Hf3Rh2Si3 (space group Cmcm) by DFT (r2SCAN) -> mean Bader effective charge QB of Hf 1.53 e, mean Bader effective charge QB of Rh -1.35 e, mean Bader effective charge QB of Si -0.63 e
TaNi3, slab model of the (0001) surface, about 13 Å thick, with Fe for the outermost Ni by BEEF-vdW -> vacuum work function 5.4 eV
LaZnNb2O7Cl (space group P4/mmm) by DFT (PBEsol) -> E_f -2.7 eV atom⁻¹
Pd2Co8Ni (space group C2/m) by DFT (PBEsol) -> E_f 0.1 eV atom⁻¹